crystal	space group	case	theory	directionally averaged κL at room temperature from the r2SCAN phonon BTE with one element's mass altered [W m⁻¹ K⁻¹]	largest eigenvalue of κ_lat (r2SCAN, phonon BTE, T = 300 K, one element's mass altered) [W m⁻¹ K⁻¹]	lattice thermal conductivity along the least conductive direction at room temperature (BTE, r2SCAN, one element's atomic mass modified) [W m⁻¹ K⁻¹]	ratio of κph along the most conductive direction to that along the least conductive at room temperature with one element assigned a different mass (Boltzmann transport, r²SCAN meta-GGA)	mean phonon thermal conductivity of the isotopically pure crystal at room temperature from the Boltzmann transport equation in r2SCAN, with the mass of one element altered [W m⁻¹ K⁻¹]	mean relative phonon linewidth at room temperature (BTE, r2SCAN, one element's mass changed) [%]
CuGaSiSe4	I-4	temperature: 300, mass of: Cu, mass: 200.6	Boltzmann equation in r²SCAN, with Cu's mass set to 200.6	3.98	4.43	3.76	1.18	4.02	1.88
HgMgTe2	I-42d	temperature: 300, mass of: Hg, mass: 65.4	Boltzmann equation in r²SCAN, with Hg's mass set to 65.4	1.80	1.83	1.75	1.05	1.82	2.91